Computed values

Compound & Space group & Functional & Net moment [μB/formula unit] \\
\hline
alpha-ZrNI & Pmmn & r²SCAN+rVV10 & 0.00 \\
KSr$_2$SbTe$_4$ & C2/m & r²SCAN+rVV10 & 0.00 \\
Cs$_2$TlPbF$_6$ & Fm$\bar{3}$m & r²SCAN+rVV10 & 0.00 \\
RbBa2MnCl8 & P-1 & r²SCAN+U+rVV10 & 4.00 \\